First-principles data

BEEF-vdW run on Sr4Ga2Al (R-3m) finished: volume of the conventional unit cell (hexagonal axes, Z = 3) = 727.4 Å³
OFR2 run on alpha-AlF₃ (R3̄c) finished: volume of the conventional unit cell (hexagonal axes, Z = 6) = 253.5 Å³
r2SCAN+rVV10 run on RbMgPuSe₃ (Cmcm) finished: conventional cell volume (24 atoms) = 729.1 Å³
GGA-PBE run on Ca₂NF (P3̄m1) finished: unit cell volume (Z = 1) = 64.05 Å³, volume per atom = 16.01 Å³
r2SCAN+rVV10 run on RbMg₂Mn₂As₃ (P4mm) finished: volume of the conventional unit cell (Z = 1) = 191.9 Å³
MACE-MPA-0 (machine-learned potential) run on Li₂VBiO₆ (R3) finished: volume of the conventional unit cell (hexagonal axes) = 340.2 Å³, number of atoms in the cell = 30
PET-OMat-S (machine-learned potential) run on Ag₄ZnIn₂ (C2/m) finished: cell volume V (Z = 2) = 279.1 Å³
GFN1-xTB (tight binding) run on SiC (Ama2) finished: cell volume (Z = 8) = 192.5 Å³
r²SCAN run on Ir₃RhPt₂ (P3m1) finished: unit cell volume = 87.45 Å³, number of atoms in the cell = 6
PBE0 run on SrS (R3m) finished: cell volume V (hexagonal axes) = 331.6 Å³, number of atoms in the cell = 12
r²SCAN run on HfNiBC (P4/nmm) finished: cell volume = 83.28 Å³, number of atoms in the cell = 8
LDA run on AlPO₄ (Pnma) finished: conventional cell volume = 230.9 Å³, number of formula units Z = 4
GGA-PBEsol run on wurtzite InN finished: volume of the unit cell (Z = 2) = 61.99 Å³
PET-OMat-S (machine-learned potential) run on MoFeIrGe (R3m) finished: unit cell volume (hexagonal axes, 12 atoms) = 168.5 Å³
r²SCAN run on Na₂PdH₄ (P4₂/mnm) finished: conventional cell volume (14 atoms) = 180.7 Å³
r²SCAN run on RbGaF₃ (Fm3̄m) finished: unit cell volume (Z = 8) = 668.0 Å³, volume per atom = 16.70 Å³
r²SCAN run on Cs2Pt(CN)4Cl2 (C2/c) finished: unit-cell volume (Z = 4) = 1211 Å³, volume per atom = 23.29 Å³
GAM run on In₂B₂PAs₃ (Cm) finished: unit-cell volume = 324.6 Å³, number of formula units Z = 2
r2SCAN+rVV10 run on AlGeSe₄ (I4̄2m) finished: unit cell volume = 312.6 Å³, number of atoms in the cell = 12
MS0 run on LiNbRhGa (F4̄3m) finished: volume of the unit cell (16 atoms) = 224.7 Å³
r2SCAN+rVV10 run on CrGeTe₃ (R3̄) finished: cell volume (hexagonal axes, 30 atoms) = 850.2 Å³
r²SCAN run on YbMn₂Ge₂ (I4/mmm) (remark: not the ground state) finished: volume of the unit cell = 187.2 Å³, number of atoms in the cell = 10
HSE run on Al₂CO (R3̄m) finished: cell volume (hexagonal axes) = 236.6 Å³, number of formula units Z = 6
GGA-PBEsol run on Sr5Bi2OSe (P4/mmm) finished: unit cell volume = 281.3 Å³, number of formula units Z = 1
GGA-PBEsol run on TiCu₃Al₂ (P6₃/mmc) finished: cell volume V = 160.2 Å³, number of formula units Z = 2
r²SCAN run on Lu₂ScGe₂ (P4/mbm) finished: unit-cell volume = 215.4 Å³, number of formula units Z = 2, volume per atom = 21.54 Å³
SevenNet-0 (machine-learned potential) run on GaAlN2 (P3m1) finished: unit cell volume (4 atoms) = 44.65 Å³
SevenNet-0+D3(BJ) (machine-learned potential) run on Zn₂OCl₂ (P3̄m1) finished: volume of the unit cell = 80.42 Å³, number of formula units Z = 1
r2SCAN+rVV10 run on Y6FeSb2 (P-62m) finished: cell volume V = 244.6 Å³, number of formula units Z = 1, volume per atom = 27.18 Å³
PET-OMat-S (machine-learned potential) run on fcc Cu finished: cell volume V (4 atoms) = 47.13 Å³
GGA-PBE run on Y₂TiSb₃ (R3̄m) finished: cell volume V (hexagonal axes, Z = 3) = 492.7 Å³
r²SCAN run on CoPd₄Ni₄ (I4/mmm) finished: unit cell volume (Z = 2) = 230.4 Å³